Calculated properties

La2YInO6 (P21/c), holes
functional: HSE06+SOC
peak relaxation-time-normalized power factor at 300 K: 19 ×10¹⁰ W/(m K² s)

Cd2P3I (C2/c, monoclinic), n-type carriers
functional: r²SCAN+SOC
peak relaxation-time-normalized power factor at 300 K: 7.0 ×10¹⁰ W/(m K² s)
peak relaxation-time-normalized power factor at 600 K: 22 ×10¹⁰ W/(m K² s)
peak relaxation-time-normalized power factor at 900 K: 41 ×10¹⁰ W/(m K² s)

scheelite-type LaAsO4, holes in the valence band
functional: r²SCAN+SOC
remark: The holes are so heavy that they may hop rather than move in bands, which the calculation assumes
peak relaxation-time-normalized power factor at 300 K: 21 ×10¹⁰ W/(m K² s)
peak relaxation-time-normalized power factor at 600 K: 28 ×10¹⁰ W/(m K² s)
peak relaxation-time-normalized power factor at 900 K: 29 ×10¹⁰ W/(m K² s)

iridarsenite (IrAs2), n-type carriers
functional: r²SCAN+SOC
remark: The undoped crystal's own electrons and holes change the coefficient by 10 μV/K or more up to 10¹⁹ per cm³ at 900 K, and the second set's often at heavier doping and lower temperature too. Those values hang on the gap, and on giving electrons and holes the same relaxation time. r2SCAN usually makes a gap too narrow. HSE06 gives these bands a gap of 1.28 eV
(S²σ/τ)_max at T = 300 K subject to abs(S) ≥ 100 μV/K: 5.3 ×10¹⁰ W/(m K² s)

Cu2HgGeTeSe3 (Cm), electrons
functional: r²SCAN+SOC
remark: The undoped crystal's own electrons and holes change the coefficient by 10 μV/K or more up to 10¹⁹ per cm³ at 300 K, up to 10¹⁹ at 600 K and up to 10²⁰ at 900 K, and the second set's often at heavier doping and lower temperature too. Those values hang on the overlap, and on giving electrons and holes the same relaxation time. r2SCAN can close a real gap. HSE06 gives these bands a gap of 0.38 eV
(S²σ/τ)_max at T = 900 K subject to abs(S) ≥ 100 μV/K: 18 ×10¹⁰ W/(m K² s)

Ca2LaTaN4 (Pmn21), electrons
functional: HSE06+SOC
peak relaxation-time-normalized power factor at 300 K: 5.4 ×10¹⁰ W/(m K² s)
peak relaxation-time-normalized power factor at 600 K: 16 ×10¹⁰ W/(m K² s)
peak relaxation-time-normalized power factor at 900 K: 32 ×10¹⁰ W/(m K² s)

Na2TiO3 (C2/c), holes
functional: HSE06+SOC
peak relaxation-time-normalized power factor at 300 K: 14 ×10¹⁰ W/(m K² s)
peak relaxation-time-normalized power factor at 600 K: 27 ×10¹⁰ W/(m K² s)
peak relaxation-time-normalized power factor at 900 K: 31 ×10¹⁰ W/(m K² s)

SnCdAg2Te4 (I-42m, tetragonal), n-type carriers
functional: HSE06+SOC
(S²σ/τ)_max at T = 300 K subject to abs(S) ≥ 100 μV/K: 0.93 ×10¹⁰ W/(m K² s)
(S²σ/τ)_max at T = 600 K subject to abs(S) ≥ 100 μV/K: 11 ×10¹⁰ W/(m K² s)